Simulation summary

Calculations on the I4/mmm WSi₂(001)/R3̄m LaCuO₂(011̄2) interface with r²SCAN+rVV10 yield a shortest interfacial contact distance of 1.64 Å and an interface dipole (ID) of 1.98 eV.